Simulation summary

Li2CoO2F (P-3m1) | r2SCAN+U, harmonic | r2SCAN+U top-to-bottom frequency ratio of the first phonon gap (1 if gapless): 1 | r2SCAN+U ZPE: 74.8 meV atom⁻¹ | vibrational contribution to the entropy at T = 298 K from r2SCAN with a Hubbard U correction: 84.0 J/(mol K)
MnB2O4 (I-4, tetragonal) | harmonic phonons (r2SCAN+U, with PBE+U's Born charges) | r2SCAN+U top-to-bottom frequency ratio of the first phonon gap (1 if gapless): 1 | r2SCAN+U ZPE: 109.9 meV atom⁻¹ | vibrational contribution to the entropy at T = 298 K from r2SCAN with a Hubbard U correction: 79.8 J/(mol K) | harmonic lattice specific heat at T = 298 K at the r²SCAN+U level: 95.9 J/(mol K)
Mn2Li5O2F5 (I4/mmm, tetragonal) | harmonic phonons (r2SCAN+U, with PBEsol+U's Born charges) | r2SCAN+U top-to-bottom frequency ratio of the first phonon gap (1 if gapless): 1 | r2SCAN+U ZPE: 53.7 meV atom⁻¹ | vibrational contribution to the entropy at T = 298 K from r2SCAN with a Hubbard U correction: 304 J/(mol K) | harmonic lattice specific heat at T = 298 K at the r²SCAN+U level: 293 J/(mol K)
Ni3LiO4 (C2/m, monoclinic) | r2SCAN+U, harmonic | r2SCAN+U top-to-bottom frequency ratio of the first phonon gap (1 if gapless): 1 | r2SCAN+U ZPE: 64.8 meV atom⁻¹ | vibrational contribution to the entropy at T = 298 K from r2SCAN with a Hubbard U correction: 137.6 J/(mol K)
gamma-LiFeO2 (I41/amd) | harmonic phonons (r2SCAN+U, with PBEsol+U's Born charges) | r2SCAN+U top-to-bottom frequency ratio of the first phonon gap (1 if gapless): 1 | r2SCAN+U ZPE: 67.3 meV atom⁻¹ | vibrational contribution to the entropy at T = 298 K from r2SCAN with a Hubbard U correction: 66.8 J/(mol K) | harmonic lattice specific heat at T = 298 K at the r²SCAN+U level: 76.4 J/(mol K); vs experiment: LiFeO2 (cubic, Fm-3m): standard entropy 75.3 J/(mol K) (298 K); LiFeO2 (phase not stated): heat capacity 82.64 J/(mol K) (296.01 K)
LiNiO2 (P21/c) | harmonic phonons (r2SCAN+U, with PBEsol+U's Born charges) | r2SCAN+U top-to-bottom frequency ratio of the first phonon gap (1 if gapless): 1 | r2SCAN+U ZPE: 71.6 meV atom⁻¹ | vibrational contribution to the entropy at T = 298 K from r2SCAN with a Hubbard U correction: 60.4 J/(mol K) | harmonic lattice specific heat at T = 298 K at the r²SCAN+U level: 74.4 J/(mol K)
VLiO2 (I4_1/amd, tetragonal) | harmonic phonons (r2SCAN+U, with PBEsol+U's Born charges) | r2SCAN+U top-to-bottom frequency ratio of the first phonon gap (1 if gapless): 1 | r2SCAN+U ZPE: 70.9 meV atom⁻¹ | vibrational contribution to the entropy at T = 298 K from r2SCAN with a Hubbard U correction: 60.8 J/(mol K) | harmonic lattice specific heat at T = 298 K at the r²SCAN+U level: 74.8 J/(mol K)
spinel TiCo2O4 (Fd-3m, cubic) | harmonic phonons (r2SCAN+U+rVV10, with PBEsol+U's Born charges) | r2SCAN+U top-to-bottom frequency ratio of the first phonon gap (1 if gapless): 1.24 | r2SCAN+U ZPE: 66.1 meV atom⁻¹ | vibrational contribution to the entropy at T = 298 K from r2SCAN with a Hubbard U correction: 128.1 J/(mol K) | harmonic lattice specific heat at T = 298 K at the r²SCAN+U level: 135.1 J/(mol K); vs experiment: heat capacity 160.48 J/(mol K) (298 K)
beta-CrO2H (Pmn2_1, orthorhombic) | harmonic phonons (r2SCAN+U, with PBEsol+U's Born charges) | r2SCAN+U top-to-bottom frequency ratio of the first phonon gap (1 if gapless): 1.6 | r2SCAN+U ZPE: 135.1 meV atom⁻¹ | vibrational contribution to the entropy at T = 298 K from r2SCAN with a Hubbard U correction: 41.2 J/(mol K) | harmonic lattice specific heat at T = 298 K at the r²SCAN+U level: 54.8 J/(mol K)